DFT-r2SCAN gives LN-type ZnSnO3 a vibrational entropy (50 K) of 5.5 J/(mol K), a vibrational entropy (100 K) of 24.0 J/(mol K), a vibrational entropy (200 K) of 64.5 J/(mol K), a vibrational entropy (298 K) of 99.5 J/(mol K), a vibrational entropy (600 K) of 175.0 J/(mol K) and a vibrational entropy (1000 K) of 236.0 J/(mol K).
r2SCAN+U gives Sr5Cr3O12F (P2_1, monoclinic) a vibrational entropy (50 K) of 48 J/(mol K), a vibrational entropy (100 K) of 160 J/(mol K), a vibrational entropy (200 K) of 361 J/(mol K), a vibrational entropy (298 K) of 514 J/(mol K), a vibrational entropy (600 K) of 832 J/(mol K) and a vibrational entropy (1000 K) of 1086 J/(mol K).
DFT-r2SCAN predicts that barium calcium silver fluoride (BaCa2AgF8) (P-1, triclinic) has a vibrational entropy (50 K) of 30 J/(mol K), a vibrational entropy (100 K) of 100 J/(mol K), a vibrational entropy (200 K) of 235 J/(mol K), a vibrational entropy (298 K) of 337 J/(mol K), a vibrational entropy (600 K) of 534 J/(mol K) and a vibrational entropy (1000 K) of 685 J/(mol K).
DFT-r2SCAN gives zinc platinum fluoride (ZnPtF6) (R-3, rhombohedral) a vibrational entropy (50 K) of 16.0 J/(mol K), a vibrational entropy (100 K) of 54.4 J/(mol K), a vibrational entropy (200 K) of 129.6 J/(mol K), a vibrational entropy (298 K) of 189.6 J/(mol K), a vibrational entropy (600 K) of 314.4 J/(mol K) and a vibrational entropy (1000 K) of 412.8 J/(mol K).
r2SCAN+rVV10 predicts that CrSe2 (P-3m1) has a vibrational entropy (50 K) of 13.2 J/(mol K), a vibrational entropy (100 K) of 38.4 J/(mol K), a vibrational entropy (200 K) of 79.5 J/(mol K), a vibrational entropy (298 K) of 106.8 J/(mol K), a vibrational entropy (600 K) of 157.8 J/(mol K) and a vibrational entropy (1000 K) of 195.6 J/(mol K).
DFT-r2SCAN predicts that yttrium nickel silicide (YNiSi3) (Cmmm, orthorhombic) has a vibrational entropy (50 K) of 5.5 J/(mol K), a vibrational entropy (100 K) of 29.5 J/(mol K), a vibrational entropy (200 K) of 81.5 J/(mol K), a vibrational entropy (298 K) of 122.5 J/(mol K), a vibrational entropy (600 K) of 203.0 J/(mol K) and a vibrational entropy (1000 K) of 265.5 J/(mol K).
r2SCAN+rVV10 predicts that GeTeSe (C2/m, monoclinic) has a vibrational entropy (50 K) of 25.8 J/(mol K), a vibrational entropy (100 K) of 56.7 J/(mol K), a vibrational entropy (200 K) of 99.9 J/(mol K), a vibrational entropy (298 K) of 127.8 J/(mol K), a vibrational entropy (600 K) of 178.8 J/(mol K) and a vibrational entropy (1000 K) of 216.9 J/(mol K).
r2SCAN+rVV10 predicts that indium sulfide (In7S10) (R32, rhombohedral) has a vibrational entropy (50 K) of 97 J/(mol K), a vibrational entropy (100 K) of 224 J/(mol K), a vibrational entropy (200 K) of 434 J/(mol K), a vibrational entropy (298 K) of 581 J/(mol K), a vibrational entropy (600 K) of 864 J/(mol K) and a vibrational entropy (1000 K) of 1076 J/(mol K).